First-principles data

Crystal; Symmetry; Method; Result
Nb2STe7W2; Cm, #8; rev-vdW-DF2; "unit cell volume (24 atoms) 603.9 Å³; volume per atom 25.16 Å³"
Sr2AlNbO6; Fm-3m; r2SCAN+D3(BJ)-ATM; unit cell volume (Z = 4) 469.3 Å³
AlB4Co; Cmmm, #65; DFT (r2SCAN); "unit cell volume 195.4 Å³; number of formula units Z 4"
Co3FeMn2Pt4; Amm2, #38; PET-OMat-S (machine-learned potential); "cell volume V (20 atoms) 274.0 Å³; volume per atom 13.70 Å³"
AlF6Tl3; R-3, #148; r2SCAN+rVV10; "conventional cell volume (hexagonal axes, Z = 3) 501.9 Å³; volume per atom 16.73 Å³"
In3Pd; P63/mmc, #194; DFT (r2SCAN); conventional cell volume (8 atoms) 201.1 Å³
SrZn2; Imma, #74; DFT (r2SCAN); "conventional cell volume 280.0 Å³; number of formula units Z 4"
Heusler Au2CeIn; -; AM05; "cell volume V 341.7 Å³; number of formula units Z 4"
F5RbRe; C2/m, #12; DFT (r2SCAN); "unit-cell volume (14 atoms) 222.6 Å³; volume per atom 15.90 Å³"
CdCl8Zn3; R-3m, #166; DFT-LDA; "unit cell volume (hexagonal axes) 747.9 Å³; number of atoms in the cell 36"
HfO2; Pca21; DFT (PBE); unit cell volume (Z = 4) 134.9 Å³
Sn2Th; Cmcm, #63; DFT (PBE); "cell volume 342.7 Å³; number of atoms in the cell 12"
CaMg11Rh; C2/m, #12; DFT (r2SCAN); conventional cell volume (Z = 2) 585.0 Å³
Ge4NiPdPt2; Pm, #6; PET-OMat-S (machine-learned potential); "unit cell volume 128.7 Å³; number of formula units Z 1"
CoOs2As6; P-1; DFT (r2SCAN); "unit cell volume (18 atoms) 297.7 Å³; volume per atom 16.54 Å³"
Zn3HgW2O8; P1; DFT (PBEsol); "volume of the unit cell 193.4 Å³; number of atoms in the cell 14"
HfPtZn2; Cmcm; DFT (r2SCAN); volume of the unit cell (Z = 4) 258.2 Å³
Ge2Ta3Zr; I4mm, #107; DFT (r2SCAN); "unit-cell volume 214.1 Å³; number of atoms in the cell 12; volume per atom 17.85 Å³"
BaCaZn; P4/nmm, #129; vdW-DF3-opt2; "cell volume 205.5 Å³; number of formula units Z 2; volume per atom 34.25 Å³"
Eu5O7S6V3; Pmmn, #59; DFT (r2SCAN); "unit cell volume (42 atoms) 661.1 Å³; volume per atom 15.74 Å³"
Hf; Fm-3m; DFT-LDA; "unit cell volume 83.28 Å³; number of atoms in the cell 4"
Br2H2OSZr2; Pm, #6; DFT-LDA; "unit cell volume 130.4 Å³; number of atoms in the cell 8; volume per atom 16.30 Å³"
As2Sb2Th3; I213, #199; r2SCAN+rVV10; cell volume V (Z = 4) 765.8 Å³
Mn2RhS4; Imma; DFT (r2SCAN); "volume of the unit cell 513.0 Å³; number of formula units Z 4; volume per atom 18.32 Å³"
Bi2Mg4O; I4/mmm, #139; MS-PBEl; cell volume (Z = 2) 289.8 Å³
BrC2Sc3; P63/mmc, #194; DFT (r2SCAN); "unit cell volume 189.0 Å³; number of atoms in the cell 12"
FeGa3; P42/mnm; DFT (r2SCAN); "unit-cell volume 248.5 Å³; number of formula units Z 4"
CoO2Pd delafossite; -; CHGNet 0.3.0 (machine-learned potential); "volume of the unit cell (hexagonal axes) 129.2 Å³; number of atoms in the cell 12; volume per atom 10.77 Å³"
Br2PSbSr4; I-4m2, #119; r2SCAN+SOC; "unit-cell volume 548.0 Å³; number of formula units Z 2; volume per atom 34.25 Å³"
Fe2GaV; Fm-3m, #225; PET-MAD-S 1.6 (machine-learned potential); volume of the unit cell (16 atoms) 181.9 Å³
FeB-type SiTi; Pnma, #62; DFT-LDA; cell volume (Z = 4) 113.2 Å³
AlGaSSe; Pm, #6; HSE06+D3; "unit cell volume 190.3 Å³; number of formula units Z 2"